| Compound | Symmetry | Case | Method | Result |
|---|---|---|---|---|
| Ta$_2$PdS$_6$ | C2/m | Ti-on-Ta substitution, in the growth regime where the defect forms most readily | r2SCAN+rVV10 with HSE06 band edges | defect formation energy of the 0 charge state for E$_F$ at the valence band edge 0.66 eV; defect formation energy of the -1 charge state for E$_F$ at the valence band edge 0.67 eV |
| FePd9In2 | P4/mmm | - | r2SCAN with spin–orbit coupling | orbital moment per Fe atom (M ∥ a) 0.050 μB |
| YHAt2 | P63/mmc | - | r2SCAN+rVV10 shifted to the HSE06 gap | energy at which direct absorption first reaches 1 per micrometre 3.51 eV; computed offset of the absorption onset above the band gap 0.35 eV; energy at which direct absorption first reaches 10 per micrometre 3.64 eV; 589 nm absorption coefficient due to k-conserving transitions 0.00 per μm; maximum theoretical PV efficiency for a 0.5-micrometer-thick absorber (direct absorption only) 1.1 % |
| Na$_3$AgO$_2$ | Ibam | Mg-on-Na substitution, Wyckoff position 4a (0, 0, 0.25) | DFT-HSE06 | trap level E$_t$ − E$_v$ (0/+) 2.08 eV; trap depth E$_c$ − E$_t$ (0/+) 0.20 eV |